DFT results

## calcium lanthanum manganese oxide (CaLa7Mn8O24) (Pm)
HSE results
sizes of the largest moments within atomic spheres (Mn): 3.45 μB

## Cu2In2NiPtZr2 (P-4m2)
r²SCAN results
states at the Fermi level per eV per atom of its element (Zr 4d): 0.67
states at the Fermi level per eV per atom of its element (Ni 3d): 0.34
states at the Fermi level per eV per atom of its element (Pt 5d): 0.18
states at the Fermi level per eV per atom of its element (Cu 3d): 0.13
states at the Fermi level per eV per atom of its element (In 5s): 0.010
states at the Fermi level per eV per atom of its element (In 5p): 0.22

## Ba3PoSe2 (P-3m1)
GGA-PBEsol results
volume: 37.9 Å³ per atom

## C15H11NO2 (P2_1)
r²SCAN+rVV10 results
calculated band gap: 1.94 eV

## NbTe2 (P63/mmc)
r²SCAN+rVV10 results
density: 6.92 g/cm³
experiment: NbTe2 (hexagonal): density = 7.6 g/cm³ (298 K)

## manganese aluminum silicide (Mn2AlSi) (I4/mmm)
r²SCAN results
density: 5.32 g/cm³
energy above competing phases: 33 meV/atom
cohesive energy: 3.99 eV/atom
states at Fermi level: 0.62 per eV per atom

## CeCl6Cs2Li elpasolite
r²SCAN+U results
electron density of states mass: 22 m_e
effective density of conduction states at 300 K: 2.6e+21 per cm³
distance to the next conduction band of its spin: 0.00 eV
distance to the conduction bottom of the other spin: 0.86 eV
hole density of states mass: 25 m_e
effective density of valence states at 300 K: 3.2e+21 per cm³

## nickel manganese nitride (NiMn2N2) (I4/mmm)
r²SCAN results
plasma frequency: 2.56 eV
rms Fermi velocity: 3.40 ×10⁵ m/s
resistivity times mean free path: 29.4 ×10⁻¹⁶ Ω m²
lowest plasma frequency: 1.14 eV
highest plasma frequency: 3.03 eV
resistivity times mean free path along best axis: 21.8 ×10⁻¹⁶ Ω m²

## C23H15BrO (P2_1)
r²SCAN+rVV10 shifted to the HSE06 gap results
onset of direct absorption at 1 per μm: 3.17 eV
calculated onset above band gap: 0.09 eV
onset of direct absorption at 10 per μm: 3.31 eV
direct absorption at 589 nm: 0.00 per μm
efficiency of an ideal solar cell 0.5 μm thick by direct absorption: 2.9 %

## AgBiLiLuTe4 (P2/m)
PET-MAD-S 1.6 (machine-learned potential) results
bulk modulus: 41 GPa

## barium niobium tungsten oxide (Ba4Nb2WO12) (R3m)
r²SCAN results
calculated least direct gap: 3.21 eV

## CrB-type SiY
r²SCAN results
electrons per atom (filled shells, Y 4d): 2.2
band centre from the Fermi level (filled shells, Y 4d): -2.12 eV
electrons per atom (filled shells, Si 3p): 3.0
band centre from the Fermi level (filled shells, Si 3p): -3.04 eV

## B2MnO6Ti (R-3), for T = 600 K
r²SCAN+U results
lattice thermal conductivity: 4.8 W/(m K)
isotopically pure lattice thermal conductivity: 4.8 W/(m K)
lattice thermal conductivity in 100 nm grains: 4.0 W/(m K)
lattice thermal diffusivity: 1.3 mm²/s
isochoric heat capacity: 3.67 MJ/(m³ K)
heat capacity weighted anharmonic linewidth percent of frequency: 2.9

## calcium tin telluride (Ca2SnTe3) (P-3m1)
r²SCAN+rVV10 results
energy above hull: 35 meV/atom
cohesive energy: 3.91 eV/atom
density: 5.00 g/cm³
formation energy with spin-orbit coupling: -1.333 eV/atom

## BaC4O4 (I4/mcm)
r²SCAN results
bulk over shear modulus: 2.73
longitudinal sound speed: 4.92 km/s
transverse sound speed: 2.44 km/s
mean sound speed: 2.74 km/s
Debye temperature: 338 K
minimum lattice thermal conductivity: 0.94 W/(m K)

## calcium cadmium zinc telluride (CaCd2ZnTe4) (I-4)
GGA-PBEsol results
elastic constant C13: 34.48 GPa
elastic constant C33: 50.02 GPa
elastic constant C44: 10.36 GPa
Poisson's ratio (Hill average): 0.392
longitudinal speed of sound in a polycrystal: 3.157 km/s
transverse speed of sound in a polycrystal: 1.331 km/s

## (SF3)(BF4) (P31), (11-20) surface
r²SCAN+rVV10 results
remark: perhaps lowered by a distortion
surface energy: 0.18 J/m²

## Ba2BiAmO6 (C2/m)
r²SCAN results
field gradient Vzz (Ba): -6.62 ×10²¹ V/m²
field gradient's asymmetry (Ba): 0.65
quadrupole coupling size (Ba): 37.8 MHz
highest NQR line (Ba): 20.2 MHz
field gradient Vzz (Bi): -2.95 ×10²¹ V/m²
field gradient's asymmetry (Bi): 0.02

## Cd2B2O5 (P-1), interstitial O, in the growth that favours it most
r²SCAN with HSE06 band edges results
formation energy with Fermi level at valence band top (charge +1): 1.65 eV
formation energy with Fermi level at valence band top (charge 0): 2.59 eV
formation energy with Fermi level at valence band top (charge -1): 4.54 eV
formation energy with Fermi level at valence band top (charge -2): 6.49 eV

## LiTlCeSe3 (P21/m)
r²SCAN+rVV10 results
field gradient Vzz (Li): 0.045 ×10²¹ V/m²
field gradient's asymmetry (Li): 0.68
quadrupole coupling size (Li): 0.044 MHz
highest NQR line (Li): 0.024 MHz
field gradient Vzz (Tl): 4.40 ×10²¹ V/m²
field gradient's asymmetry (Tl): 0.91

## gadolinium iodide (GdI4) (C2/m)
HSE results
calculated least direct gap: 2.34 eV
calculated band gap with spin-orbit coupling: 2.17 eV

## calcium aluminum arsenide (Ca3Al2As4) (C2/c), O dopant on an As site (O_As), Wyckoff position 8f (0.15, 0.09, 0.94)
HSE results
transition level above valence band (+1/-1): 1.25 eV
transition level below conduction band (+1/-1): 0.49 eV

## C16H18O6 (P-1)
r²SCAN+rVV10 shifted to the HSE06 gap results
calculated onset above band gap: 0.20 eV
onset of direct absorption at 10 per μm: 3.27 eV
direct absorption at 589 nm: 0.00 per μm

## ZrCuSiAs-type AsLaOZn, As-site vacancy (V_As), under the most favorable growth conditions for the defect
r²SCAN with HSE06 band edges results
formation energy with Fermi level in mid gap: 0.81 eV

## alpha-Ti (P63/mmc), at 600 K
r²SCAN results
frequency below which heat is carried (50%): 154 cm-1
frequency below which heat is carried (90%): 219 cm-1

## hP12-WB2 (P63/mmc), Ga substituting for W, 1 in 16
r²SCAN results
lattice constant a: 3.004 Å
lattice constant c: 14.05 Å
mean distance from the doped site to its 10 nearest neighbours: 2.416 Å
change in volume per atom: 0.191 %

## K2C2O4·H2O (C2/c)
r²SCAN results
distance to the next valence band: 0.00 eV

## FeCoB (Fmmm), (131) surface
r²SCAN results
remark: on (131), O next to Co and Fe, H to B, Co and Fe
barrier to splitting gaseous H2O in r2SCAN: 0.17 eV
barrier to splitting adsorbed H2O in r2SCAN: 0.81 eV
transition-state energy for splitting H2O in r2SCAN: 0.17 eV
energy of H2O's fragments side by side in r2SCAN: -0.91 eV

## CuFe2O14P4 (P2_1/c)
r²SCAN+U results
electron density of states mass: 7.8 m_e
effective density of conduction states at 300 K: 5.5e+20 per cm³
distance to the next conduction band of its spin: 0.00 eV
distance to the conduction bottom of the other spin: 0.49 eV
hole mass: 6.2 m_e
hole density of states mass: 2.9 m_e

## ordered Sn0.1875Si0.3125Ge0.5 (R3m)
HSE results
remark: doubtful: it includes the strain energy of another functional's geometry
formation energy: 0.09 eV per atom

## MoO7TeZn2 (P2_1), Li dopant on a Zn site (Li_Zn), 2a position with (x, y, z) = (0.02, 0, 0.26)
HSE results
transition level above valence band (+1/-1): 1.34 eV
transition level below conduction band (+1/-1): 3.46 eV

## SmAu4Si2 (Cmmm), (150) surface
r²SCAN results
surface energy: 0.98 J/m²